Simulation summary

r2SCAN meta-GGA gives inverse perovskite Ti3InN (biaxially strained by +2% in the (001) plane) (remark: doubtful) a minimum optical phonon frequency ω_min at the Γ point (imaginary modes negative) of 148.6 cm-1.

r2SCAN meta-GGA predicts that Li2HgGeS2Te2 (No. 42) (remark: doubtful) has a conduction-band effective mass of 0.23 m_e.